Computed values

TiAcCsO4 (No. 11) was studied in DFT (r2SCAN), where its mean Bader basin volume (Cs) equals 38.5 Å³, its mean Bader basin volume (Ac) equals 23.2 Å³, its mean Bader basin volume (Ti) equals 8.4 Å³ and its mean Bader basin volume (O) equals 18.9 Å³.